Formula & Symmetry & Method & Result \\
\hline
PuNi3-type GdFe₃ & - & DFT-r2SCAN & shortest Fe–Fe distance 2.46 Å; minimum Gd–Fe interatomic distance 3.01 Å \\
K₂TiSeS₂ & Cmcm & r2SCAN+rVV10 & minimum Ti–Se interatomic distance 2.34 Å; minimum Ti–S interatomic distance 2.39 Å; minimum K–S interatomic distance 3.17 Å \\
C₂₈H₂₆N₄O₆ & P-1 & r2SCAN+rVV10 & minimum H–N interatomic distance 1.02 Å; minimum C–H interatomic distance 1.07 Å; shortest C–C distance 1.21 Å; minimum C–O interatomic distance 1.24 Å \\
BeSb₂F₁₂ & P1 & r2SCAN+rVV10 & minimum Be–F interatomic distance 1.56 Å; minimum Sb–F interatomic distance 1.85 Å \\
Sr₄SnS₅ & I4 & r2SCAN+rVV10 & minimum Sn–S interatomic distance 2.59 Å; minimum Sr–S interatomic distance 2.98 Å \\
Y₂OBr₃ & C2/m & r2SCAN+rVV10 & minimum Y–O interatomic distance 2.22 Å; minimum Y–Br interatomic distance 2.89 Å \\
Pb₂SnGeS₅ & Cmc2₁ & r2SCAN+rVV10 & minimum Ge–S interatomic distance 2.18 Å; minimum Sn–S interatomic distance 2.57 Å; minimum Pb–S interatomic distance 2.79 Å \\
PdAuF₄ & C2/c & DFT-r2SCAN & minimum Pd–F interatomic distance 2.00 Å; minimum Au–F interatomic distance 2.01 Å \\
CaLa₈Co₂ & C2/m & DFT-r2SCAN & minimum La–Co interatomic distance 2.45 Å; minimum Ca–La interatomic distance 3.47 Å \\
Mg4Pd4Si3 & C2/c & DFT-r2SCAN & minimum Pd–Si interatomic distance 2.36 Å; minimum Mg–Si interatomic distance 2.77 Å \\
RuAsP & P2/m & DFT-r2SCAN & shortest P–P distance 2.34 Å; shortest As–As distance 2.40 Å; minimum Ru–P interatomic distance 2.40 Å \\
Ba2VSe5 & Cm & r2SCAN+rVV10 & minimum V–Se interatomic distance 2.20 Å; minimum Ba–Se interatomic distance 3.38 Å \\
Cs₂WBr₄Cl₂ & C2/m & r2SCAN+U+rVV10 & minimum W–Cl interatomic distance 2.38 Å; minimum W–Br interatomic distance 2.57 Å; minimum Cs–Br interatomic distance 3.65 Å \\
ZnMnF₄ & Pnc2 & r2SCAN+U & minimum Zn–F interatomic distance 2.01 Å; minimum Mn–F interatomic distance 2.07 Å \\
Mg₂HgTe₃ & Cc & r2SCAN+rVV10 & minimum Mg–Te interatomic distance 2.78 Å; minimum Hg–Te interatomic distance 2.83 Å \\
Y2RuAu & P4/mmm & DFT-r2SCAN & minimum Y–Ru interatomic distance 2.95 Å; minimum Y–Au interatomic distance 3.10 Å \\